Computed values

- Ca2AsPO7 in #8: r2SCAN m*_DOS (electrons) 0.58 m_0, effective DOS N_c (T = 300 K) 1.1e+19 cm^-3, energy offset of the second conduction band from the first 1.89 eV, hole effective mass 4.9 m_0, valence band DOS mass 5.0 m_0, effective DOS N_v (T = 300 K) 2.8e+20 cm^-3
- nitrosyl bromide in #14: r2SCAN+rVV10 m*_DOS (electrons) 4.0 m_0, effective DOS N_c (T = 300 K) 2e+20 cm^-3, energy offset of the second conduction band from the first 0.00 eV, hole effective mass 2.2 m_0, valence band DOS mass 6.0 m_0, effective DOS N_v (T = 300 K) 3.6e+20 cm^-3
- C14H20O4 in P-1: r2SCAN+rVV10 m*_DOS (electrons) 5.6 m_0, effective DOS N_c (T = 300 K) 3.3e+20 cm^-3, energy offset of the second conduction band from the first 0.01 eV, hole effective mass 15 m_0, valence band DOS mass 7.6 m_0, effective DOS N_v (T = 300 K) 5.3e+20 cm^-3
- Ba2US6 in P42/nmc: r2SCAN+rVV10 m*_DOS (electrons) 5.4 m_0, effective DOS N_c (T = 300 K) 3.1e+20 cm^-3, energy separation to the next conduction band of the same spin 0.00 eV, E_CBM(opposite spin) − E_CBM 0.13 eV, hole effective mass 2.8 m_0, valence band DOS mass 2.6 m_0
- KZnBe3F9 in #188: r2SCAN m*_DOS (electrons) 0.65 m_0, effective DOS N_c (T = 300 K) 1.3e+19 cm^-3, energy offset of the second conduction band from the first 1.25 eV, hole effective mass 17 m_0, valence band DOS mass 26 m_0, effective DOS N_v (T = 300 K) 3.3e+21 cm^-3
- FeInF5 in #71: r2SCAN+U m*_DOS (electrons) 0.51 m_0, effective DOS N_c (T = 300 K) 9.2e+18 cm^-3, energy separation to the next conduction band of the same spin 1.35 eV, valence band DOS mass 39 m_0, effective DOS N_v (T = 300 K) 6.1e+21 cm^-3, energy separation to the next valence band of the same spin 1.48 eV
- monoclinic barium bismuthate in #12: r2SCAN m*_DOS (electrons) 0.32 m_0, effective DOS N_c (T = 300 K) 4.5e+18 cm^-3, energy offset of the second conduction band from the first 4.21 eV, hole effective mass 0.67 m_0, valence band DOS mass 2.8 m_0, effective DOS N_v (T = 300 K) 1.1e+20 cm^-3
- sodium aluminum tungstate in #15: r2SCAN m*_DOS (electrons) 5.0 m_0, effective DOS N_c (T = 300 K) 2.8e+20 cm^-3, energy offset of the second conduction band from the first 0.14 eV, hole effective mass 6.7 m_0, valence band DOS mass 8.3 m_0, effective DOS N_v (T = 300 K) 6e+20 cm^-3
- C18H18N4O8S2Zn in #2: r2SCAN+rVV10 m*_DOS (electrons) 15 m_0, effective DOS N_c (T = 300 K) 1.4e+21 cm^-3, energy offset of the second conduction band from the first 0.06 eV, hole effective mass 5.8 m_0, valence band DOS mass 6.3 m_0, effective DOS N_v (T = 300 K) 3.9e+20 cm^-3
- Tl5GaCl8 in #216: r2SCAN+rVV10 m*_DOS (electrons) 4.4 m_0, effective DOS N_c (T = 300 K) 2.3e+20 cm^-3, energy offset of the second conduction band from the first 0.34 eV, hole effective mass 3.4 m_0, valence band DOS mass 8.3 m_0, effective DOS N_v (T = 300 K) 6e+20 cm^-3
- RbPdPSe4 in #140: r2SCAN+rVV10 m*_DOS (electrons) 1.2 m_0, effective DOS N_c (T = 300 K) 3.2e+19 cm^-3, energy offset of the second conduction band from the first 0.50 eV, hole effective mass 1.9 m_0, valence band DOS mass 1.9 m_0, effective DOS N_v (T = 300 K) 6.5e+19 cm^-3
- KSrBP2O8 in #9: r2SCAN m*_DOS (electrons) 0.54 m_0, effective DOS N_c (T = 300 K) 1e+19 cm^-3, energy offset of the second conduction band from the first 1.59 eV, hole effective mass 23 m_0, valence band DOS mass 17 m_0, effective DOS N_v (T = 300 K) 1.7e+21 cm^-3
- double perovskite Cs2AgAsCl6: r2SCAN+rVV10 m*_DOS (electrons) 0.89 m_0, effective DOS N_c (T = 300 K) 2.1e+19 cm^-3, energy offset of the second conduction band from the first 2.05 eV, hole effective mass 0.42 m_0, valence band DOS mass 1.1 m_0, effective DOS N_v (T = 300 K) 3e+19 cm^-3
- C6H8N12Zn in P-1: r2SCAN+rVV10 m*_DOS (electrons) 7.0 m_0, effective DOS N_c (T = 300 K) 4.6e+20 cm^-3, energy offset of the second conduction band from the first 0.03 eV, hole effective mass 20 m_0, valence band DOS mass 13 m_0, effective DOS N_v (T = 300 K) 1.1e+21 cm^-3
- Ac2ScVO6 in P21/c: r2SCAN+U m*_DOS (electrons) 2.9 m_0, effective DOS N_c (T = 300 K) 1.2e+20 cm^-3, energy separation to the next conduction band of the same spin 0.93 eV, hole effective mass 16 m_0, valence band DOS mass 17 m_0, effective DOS N_v (T = 300 K) 1.7e+21 cm^-3
- POCl3 in #62: r2SCAN+rVV10 m*_DOS (electrons) 2.0 m_0, effective DOS N_c (T = 300 K) 7.3e+19 cm^-3, energy offset of the second conduction band from the first 0.00 eV, hole effective mass 4.1 m_0, valence band DOS mass 5.1 m_0, effective DOS N_v (T = 300 K) 2.9e+20 cm^-3